First-principles data

(H₃O)Br·2H₂O in P1; r2SCAN+rVV10; cell volume V 225.3 Å³; number of formula units Z 2
CaNiO2 in Fd-3m; r2SCAN+U; cell volume V (Z = 16) 714.2 Å³; volume per atom 11.16 Å³
As₃Pb₂Sb₃SnZn₃ in Cm; PBEsol; cell volume V 682.5 Å³; number of atoms in the cell 24; volume per atom 28.44 Å³
O₉YZr₄ in P1; r2SCAN; cell volume V 171.9 Å³; number of atoms in the cell 14
GeO₇Sc₂Si in Cm; SevenNet-0 (machine-learned potential); cell volume V 271.4 Å³; number of atoms in the cell 22
rock-salt aluminum arsenide in Fm3̄m; PET-MAD-S 1.6 (machine-learned potential); cell volume V (8 atoms) 146.5 Å³
BiO₆RbTi₂ in Imm2; r2SCAN+rVV10; cell volume V (Z = 2) 256.0 Å³
double hexagonal close-packed lanthanum; r2SCAN+rVV10; cell volume V 144.0 Å³; number of atoms in the cell 4
ordered Sn₀.₅Si₀.₅O₂ in Cmmm; PBEsol; cell volume V (12 atoms) 119.4 Å³; volume per atom 9.952 Å³
platinum digermanide (PtGe₂) in Fm3̄m; r2SCAN; cell volume V (Z = 4) 217.6 Å³
Cl₃Mg₂P₃Sr₄ in C2/m; PBEsol; cell volume V (24 atoms) 668.0 Å³; volume per atom 27.83 Å³
BrFILa in R3m; rVV10; cell volume V (hexagonal axes) 351.6 Å³; number of atoms in the cell 12
thorium oxyselenide (ThOSe) in P4/nmm; MACE-MPA-0 (machine-learned potential); cell volume V 114.3 Å³; number of atoms in the cell 6
C₂₂H₁₅I₂O₆P in P1; SevenNet-0+D3(BJ) (machine-learned potential); cell volume V (46 atoms) 531.9 Å³; volume per atom 11.56 Å³
FeCoPd4Ni10 in C2/m; r2SCAN; cell volume V 383.3 Å³; number of atoms in the cell 32; volume per atom 11.98 Å³
barium hydride (BaH₂) in Pnma; PET-OMat-S (machine-learned potential); cell volume V (12 atoms) 225.3 Å³
VOF3 in Cmcm; r2SCAN+U+rVV10; cell volume V (Z = 4) 258.8 Å³
SSe₃SnW in P3m1; PBE+D3(BJ); cell volume V 129.7 Å³; number of formula units Z 1
K3B2Ta2NbO12 in Amm2; PBEsol; cell volume V (40 atoms) 524.4 Å³
AsBaH in R3m; PBEsol; cell volume V (hexagonal axes) 225.8 Å³; number of atoms in the cell 9
Ir₅Os₂Re₂Ru₃ in Amm2; r2SCAN; cell volume V (24 atoms) 336.5 Å³
Cr₂Fe₃Mn₃O₁₈Sc₄ in P31m; r2SCAN+U; cell volume V 325.5 Å³; number of atoms in the cell 30; volume per atom 10.85 Å³
In2GeSiO7 in Cm; SevenNet-0 (machine-learned potential); cell volume V (22 atoms) 284.5 Å³
Mn₅O₈Zn₃ in Pmc2₁; r2SCAN+U; cell volume V (32 atoms) 407.7 Å³